DFT results

Within r2SCAN with HSE06 band edges, N on O's site in Sr2AlNbO6 in Fm-3m (in the growth that favours it most) is found to have an energy of formation for net charge +1 with the electron chemical potential at the VBM of 0.85 eV, an energy of formation for net charge 0 with the electron chemical potential at the VBM of 2.15 eV and an energy of formation for net charge -1 with the electron chemical potential at the VBM of 3.73 eV.
AgAl4Sr3 in Pmmn was studied in r2SCAN (remark: metallic, and in good metals electrons carry most of the heat), where its ratio of bulk modulus to shear modulus equals 3.33, its longitudinal sound velocity equals 3.89 km/s, its vt equals 1.80 km/s, its Debye sound velocity vD equals 2.03 km/s, its θD equals 197 K and its lower limit of lattice thermal conductivity equals 0.44 W/m·K.